Calculated properties

r²SCAN+rVV10 run on L12 scandium trialuminide finished: calculated band-gap energy = 0.0 eV